| compound | symmetry | method | energy above hull (E<sub>hull</sub>) [meV per atom] | E<sub>coh</sub> per atom [eV per atom] | N(E<sub>F</sub>) [per eV per atom] | bare linear specific-heat coefficient γ<sub>b</sub> [mJ/(mol K²)] | ρ [g/cm³] | SOC-corrected formation energy [eV per atom] |
|---|---|---|---|---|---|---|---|---|
| triclinic Ca<sub>13</sub>Ir<sub>2</sub> | P-1, no. 2 | r2SCAN | 17 | 2.93 | 0.77 | 27.3 | 2.61 | -0.156 |